1. PdAgGa3 [C2/m]: r2SCAN reflectance at a wavelength of 450 nm 65 %, reflectance at a wavelength of 550 nm 66 %, reflectance at a wavelength of 633 nm 69 %, reflectance at a wavelength of 650 nm 69 %
2. AlGa2Sc2 [Fdd2]: r2SCAN reflectance at a wavelength of 450 nm 44 %, reflectance at a wavelength of 550 nm 49 %, reflectance at a wavelength of 633 nm 57 %, reflectance at a wavelength of 650 nm 58 %
3. ZnCa2P [Amm2]: r2SCAN reflectance at a wavelength of 450 nm 37 %, reflectance at a wavelength of 550 nm 42 %, reflectance at a wavelength of 633 nm 34 %, reflectance at a wavelength of 650 nm 34 %
4. InAu4La2Ge3 [P-4m2]: r2SCAN reflectance at a wavelength of 450 nm 50 %, reflectance at a wavelength of 550 nm 53 %, reflectance at a wavelength of 633 nm 56 %, reflectance at a wavelength of 650 nm 56 %
5. AgCu2Pt3 [P-3m1]: r2SCAN reflectance at a wavelength of 450 nm 58 %, reflectance at a wavelength of 550 nm 62 %, reflectance at a wavelength of 633 nm 66 %, reflectance at a wavelength of 650 nm 67 %
6. PtPdZr4 [Cmmm]: r2SCAN reflectance at a wavelength of 450 nm 58 %, reflectance at a wavelength of 550 nm 60 %, reflectance at a wavelength of 633 nm 62 %, reflectance at a wavelength of 650 nm 62 %
7. Al2Ir2Co2FeTi [P-4m2]: r2SCAN reflectance at a wavelength of 450 nm 56 %, reflectance at a wavelength of 550 nm 56 %, reflectance at a wavelength of 633 nm 53 %, reflectance at a wavelength of 650 nm 52 %
8. Ag3F [Pmm2]: r2SCAN reflectance at a wavelength of 450 nm 34 %, reflectance at a wavelength of 550 nm 65 %, reflectance at a wavelength of 633 nm 74 %, reflectance at a wavelength of 650 nm 74 %
9. Au6Ge2Sb [C2/m]: r2SCAN reflectance at a wavelength of 450 nm 78 %, reflectance at a wavelength of 550 nm 80 %, reflectance at a wavelength of 633 nm 80 %, reflectance at a wavelength of 650 nm 80 %
10. GaPdCu2 [P4/mmm]: r2SCAN reflectance at a wavelength of 450 nm 57 %, reflectance at a wavelength of 550 nm 56 %, reflectance at a wavelength of 633 nm 58 %, reflectance at a wavelength of 650 nm 59 %
11. SrRhAs2 [Cmcm]: r2SCAN reflectance at a wavelength of 450 nm 41 %, reflectance at a wavelength of 550 nm 44 %, reflectance at a wavelength of 633 nm 46 %, reflectance at a wavelength of 650 nm 47 %
12. Ag2Y3Ge4 [C2/m]: r2SCAN reflectance at a wavelength of 450 nm 50 %, reflectance at a wavelength of 550 nm 50 %, reflectance at a wavelength of 633 nm 51 %, reflectance at a wavelength of 650 nm 50 %
13. Zn9Pt2Ca3 [Immm]: r2SCAN reflectance at a wavelength of 450 nm 58 %, reflectance at a wavelength of 550 nm 67 %, reflectance at a wavelength of 633 nm 71 %, reflectance at a wavelength of 650 nm 72 %
14. InPt6Pd5 [Immm]: r2SCAN reflectance at a wavelength of 450 nm 65 %, reflectance at a wavelength of 550 nm 70 %, reflectance at a wavelength of 633 nm 74 %, reflectance at a wavelength of 650 nm 74 %
15. Y3Ga12Al [P4/mmm]: r2SCAN reflectance at a wavelength of 450 nm 76 %, reflectance at a wavelength of 550 nm 76 %, reflectance at a wavelength of 633 nm 77 %, reflectance at a wavelength of 650 nm 78 %
16. CaCo2N2 [I4/mcm]: r2SCAN reflectance at a wavelength of 450 nm 48 %, reflectance at a wavelength of 550 nm 43 %, reflectance at a wavelength of 633 nm 42 %, reflectance at a wavelength of 650 nm 42 %